Compound & Symmetry & Method & Remark & Smallest HSE06 direct gap between the first and second conduction bands near the band edge [eV] \\
\hline
ZnInGaO4 & R3m & hybrid DFT (HSE06) & or more & 3 \\